{"compound": "BeHg4Te5", "space_group": "I-4", "method": "HSE06", "calculated smallest direct gap [eV]": 0.648}
{"compound": "NdPaC2", "space_group": "P2/m", "system": "(001) slab", "method": "r2SCAN", "surface energy [J/m²]": 1.26}